PBEsol run on Ti3Si [Pm-3n], keeping the V3Si lattice (remark: doubtful) finished: Debye temperature from elastic constants = 589.7 K
HSE06 run on Sc4Sb3S [Cmmm] finished: Debye temperature from elastic constants = 351.4 K
PBEsol run on CaYAgIn [F-43m] finished: Debye temperature from elastic constants = 232.4 K
r²SCAN run on CoSnCl6 [R-3] finished: Debye temperature from elastic constants = 293.3 K